spinel Al₂MgSe₄ by PET-OMAD-S (machine-learned potential) → volume of the conventional unit cell (56 atoms) 1235 Å³
WSi₂P₄ in P6₃/mmc, no. 194 by r²SCAN+rVV10 → volume of the conventional unit cell 260.4 Å³, number of formula units Z 2
YSc4N5 in Immm by PET-MAD-S 1.6 (machine-learned potential) → volume of the conventional unit cell (20 atoms) 239.5 Å³
Sr2Pb in Pnma by r²SCAN+rVV10 → volume of the conventional unit cell 459.8 Å³, number of atoms in the cell 12